Calculated properties

PBEsol run on Na2CsNbO4 in I-42m (remark: doubtful) finished: orientationally averaged effective hole mass (harmonic average) = 2.354 m_0
r2SCAN run on corundum-type indium sesquioxide, +6.75% shear strain between [1-100] and [11-20] (remark: doubtful) finished: orientationally averaged effective hole mass (harmonic average) = 1.402 m_0
AM05 run on NaZnP in P-6m2 finished: orientationally averaged effective hole mass (harmonic average) = 0.255 m_0
HSE06 run on Y2TeO6 in I-42m (remark: doubtful: two programs disagree under PBEsol) finished: orientationally averaged effective hole mass (harmonic average) = 1.608 m_0
PBEsol run on Sc2B2O4SeS in Cm (remark: doubtful) finished: orientationally averaged effective hole mass (harmonic average) = 0.759 m_0
optB88-vdW run on C10H18Br2N4S2Sn in P-1 (remark: doubtful: the cell's symmetry or starting geometry may have kept it from a lower structure) finished: orientationally averaged effective hole mass (harmonic average) = 3.798 m_0
r2SCAN+D3(BJ) run on Al2AsSb in R3m finished: orientationally averaged effective hole mass (harmonic average) = 0.227 m_0
PBEsol run on Al2BaSe2Te2 in Cccm finished: orientationally averaged effective hole mass (harmonic average) = 0.658 m_0, G_VRH = 13.91 GPa, E_VRH = 35.48 GPa, Poisson's ratio νH in the Hill approximation = 0.275, longitudinal sound velocity vl (polycrystalline) = 3.129 km s⁻¹
r2SCAN run on TlRuBa2O6 in Fm-3m (remark: not the ground state; doubtful: the gap is so narrow that the bands may be inverted) finished: orientationally averaged effective hole mass (harmonic average) = 2.260 m_0
SOGGA run on CaCu2GeSe4 in I-42m finished: orientationally averaged effective hole mass (harmonic average) = 0.731 m_0
PBEsol run on stannite CdCu2SiTe4 finished: orientationally averaged effective hole mass (harmonic average) = 0.126 m_0
EV93 run on BaLi2GeSe2S2 in Fmm2 finished: orientationally averaged effective hole mass (harmonic average) = 1.007 m_0
vdW-DF-C09 run on double perovskite TaLa2LiO6, at 6 GPa (remark: doubtful) finished: orientationally averaged effective hole mass (harmonic average) = 1.440 m_0
WC run on Tl2CdSiS4 in I-42m, on the lattice of Tl2CdGeS4 finished: orientationally averaged effective hole mass (harmonic average) = 0.812 m_0
MVS run on K2MgZrSe4 in P2/m finished: orientationally averaged effective hole mass (harmonic average) = 0.566 m_0
LDA run on Al2NaS3I in Cm (remark: doubtful) finished: orientationally averaged effective hole mass (harmonic average) = 0.739 m_0
LDA run on LiAg3S2 in R-3m finished: orientationally averaged effective hole mass (harmonic average) = 1.302 m_0
vdW-DF-cx run on ordered Mg0.5Cd0.25Zn0.25Se in Cm finished: orientationally averaged effective hole mass (harmonic average) = 0.338 m_0
r2SCAN run on ordered Cd0.5Zn0.5SnO3 in R3 finished: orientationally averaged effective hole mass (harmonic average) = 2.646 m_0
r2SCAN run on C26H18N4Ni in Cmc21, at 4.5 GPa finished: orientationally averaged effective hole mass (harmonic average) = 1.877 m_0
vdW-DF2 run on α-tin(II) selenide, +1.12% shear strain between [010] and [001] finished: orientationally averaged effective hole mass (harmonic average) = 0.355 m_0; vs experiment: unstrained SnSe (orthorhombic, distorted NaCl, Pnma): hole mass = 0.15 m_e
PBEsol run on Ag6AsPS6 in R3 finished: orientationally averaged effective hole mass (harmonic average) = 0.515 m_0, largest normal-mode wavenumber at the simulation cell's Brillouin-zone center = 422.1 cm-1, alloy formation enthalpy from the R3c parent compounds Ag3AsS3 and Ag3PS3 = -0.506 meV atom⁻¹
PBEsol run on Zn3BeS2Se2 in Amm2 finished: orientationally averaged effective hole mass (harmonic average) = 0.355 m_0, G_VRH = 35.67 GPa, E_VRH = 92.26 GPa, Poisson's ratio νH in the Hill approximation = 0.293, longitudinal sound velocity vl (polycrystalline) = 5.161 km s⁻¹
HSE06 run on LaAg2SbTe3S in Pm, on the lattice of Na2LaSbTe3S (remark: doubtful) finished: orientationally averaged effective hole mass (harmonic average) = 0.320 m_0